DFT results

compound & symmetry & system & theory & remark & result \\
\hline
YCu$_{9}$Ag$_{2}$ & R$\bar{3}$m & - & DFT (r2SCAN) & metallic, and in good metals electrons carry most of the heat & B/G ratio 2.75; v$_{l}$ 4.66 km s⁻¹; transverse sound velocity 2.31 km s⁻¹; Debye sound velocity v$_{D}$ 2.59 km s⁻¹; T$_{D}$ 320 K; theoretical minimum κ$_{L}$ 0.89 W/mK \\
LaScNi$_{2}$Sn$_{2}$ & P$\bar{3}$m1 & +2.25% shear strain between [11-20] and [0001] & HISS & - & N(E) within ~0.2 eV of E$_{F}$ 0.296 states/eV per atom; strain energy 1.620 meV per atom; shear stress τ 1.130 GPa \\
Nb3Hf2VGeSi2 & Amm2 & - & DFT (PBEsol) & - & cell volume per atom 16.6 Å³ per atom \\
Y$_{2}$Zr$_{3}$Sn$_{4}$ & P2$_{1}$/c & - & DFT (r2SCAN) & - & D(E$_{F}$) 0.65 per eV per atom \\
Sr3Ge2O7 & I4/mmm & - & DFT (r2SCAN) & - & Sr RMS displacement per axis at 298 K 0.069 Å; Ge RMS displacement per axis at 298 K 0.053 Å; O RMS displacement per axis at 298 K 0.078 Å \\
Y$_{12}$Fe$_{3}$In$_{2}$ & I4/mmm & - & DFT (r2SCAN) & - & number of electrons outside the atoms per formula unit 1.09 \\
TiMnRh$_{2}$ & Pmmm & - & DFT (r2SCAN) & - & net magnetic moment μ 0.00 μ_B/atom \\
MgSnN2 & Pna21 & holes & HSE06 + SOC & - & absolute Seebeck coefficient S(T = 900 K) at doping level N = 1e+18 cm⁻³ 755 μV/K; absolute Seebeck coefficient S(T = 900 K) at doping level N = 1e+19 cm⁻³ 557 μV/K; absolute Seebeck coefficient S(T = 900 K) at doping level N = 1e+20 cm⁻³ 362 μV/K; absolute Seebeck coefficient S(T = 900 K) at doping level N = 1e+21 cm⁻³ 188 μV/K \\
Rb$_{2}$PtS$_{2}$ & Immm & - & DD-RSH-CAM & - & calculated bandgap 3.25 eV \\
Cs$_{2}$SnCl$_{5}$Br & I4mm & - & DFT (PBEsol) & - & electron band mass 0.50 m₀ \\
LaCoNi & P$\bar{6}$m2 & - & DFT (r2SCAN) & - & unsigned quadrupole coupling constant (QCC) of Co 10.5 MHz; highest pure quadrupole resonance frequency of cobalt 2.13 MHz; electric field gradient V$_{zz}$ at Ni -2.58 ×10²¹ V/m²; quadrupole asymmetry parameter for nickel 0.13; unsigned quadrupole coupling constant (QCC) of Ni 10.1 MHz; highest pure quadrupole resonance frequency of nickel 5.07 MHz \\
Nb6WIr & Amm2 & Sn substituting for Nb (site 2 of 4), 16.7% Sn & v2-sregTM & - & N(E) within ~0.4 eV of E$_{F}$ 0.759 states/eV per atom \\
vanadium pentoxide & C2/m & at 600 K & r2SCAN+rVV10 & - & phononic part of the thermal conductivity for heat flow along the crystallographic a axis 3.7 W/mK; lattice thermal conductivity along [010] 5.8 W/mK; phonon thermal conductivity parallel to c 2.2 W/mK \\
CoAu$_{2}$Zn$_{5}$ & I4/mmm & - & DFT (r2SCAN) & - & plasma energy 5.36 eV; root-mean-square Fermi velocity 8.18 ×10⁵ m/s; electrical resistivity times electron MFP 15.3 ×10⁻¹⁶ Ω m²; min. plasma freq. 4.30 eV; largest principal value of ω$_{p}$ 5.82 eV; product of bulk resistivity and mean free path (ρ$_{0λ}$) along the optimal axis 13.3 ×10⁻¹⁶ Ω m² \\
YbFeON & Pca2$_{1}$ & - & DFT (r2SCAN) & - & net magnetic moment μ 0.00 μ_B/atom \\
NpHO & R-3m & - & DFT (r2SCAN) & - & E$_{hull}$ 0.0 meV per atom; cohesive energy (E$_{coh}$) 5.39 eV/atom; ρ 10.04 g/cm3; DFT+SOC formation energy -2.162 eV/atom \\
La2PtSn2 & C2/m & - & DFT (r2SCAN) & - & mean Bader atomic volume of lanthanum 24.3 Å³; mean Bader atomic volume of platinum 28.3 Å³; mean Bader atomic volume of tin 30.3 Å³ \\
LiSrTeI & R-3m & - & r2SCAN+rVV10 & - & electron affinity (EA) of a single layer 3.08 eV; monolayer thickness t (top to bottom atomic plane) 11.33 Å; layer strain upon isolation from the bulk 0.0 %; bulk interlayer spacing 14.69 Å; shortest interlayer contact distance d$_{min}$ 4.32 Å \\
In$_{3}$GaAs$_{2}$Sb$_{2}$ & Pmm2 & - & N12 & - & calculated bandgap 0.00 eV \\
CuGaRhO$_{4}$ & P4$_{1}$22 & - & r2SCAN+U & - & Cu 3d orbital occupancy per atom 9.3; Cu 3d-band center vs. VBM (occupied states) -3.92 eV; Ga 4s orbital occupancy per atom 0.5; Ga 4s-band center vs. VBM (occupied states) -6.82 eV; Ga 4p orbital occupancy per atom 0.7; Ga 4p-band center vs. VBM (occupied states) -5.57 eV \\
Sn$_{5}$W$_{8}$O$_{22}$ & P6$_{3}$/m & point defect Ga$_{Sn}$ & the study of a defect (r2SCAN, along one configuration coordinate) & - & defect emission linewidth (FWHM) at room temperature 0.56 eV; Huang–Rhys parameter S of the defect center 27.8 \\
LaPt$_{2}$O$_{4}$ & I4$_{1}$/a & - & DFT (r2SCAN) & - & worst-axis resistivity scaling figure of merit ρ$_{0}$ × λ 122 ×10⁻¹⁶ Ω m² \\
CaCu$_{4}$Ge$_{2}$ & R$\bar{3}$m & - & DFT (r2SCAN) & metallic, and in good metals electrons carry most of the heat & B/G ratio 2.31; v$_{l}$ 4.64 km s⁻¹; transverse sound velocity 2.43 km s⁻¹; Debye sound velocity v$_{D}$ 2.72 km s⁻¹; T$_{D}$ 321 K; theoretical minimum κ$_{L}$ 0.83 W/mK \\
Rh$_{3}$PtSn$_{4}$ & Pm & - & DFT (r2SCAN) & - & reflectance at 450 nm 48 %; reflectance at 550 nm 54 %; reflectance at 633 nm 57 %; reflectance at 650 nm 57 % \\